Crystal, Theory, Interfacial work of separation [J/m^2], Minimum atom–atom distance between film and substrate [Å], Interface dipole barrier [eV]
LiO(0001) (P6₃/mmc) covered by RuAs₂(001) (Pnnm), r2SCAN+rVV10, 2.72, 1.74, 1.68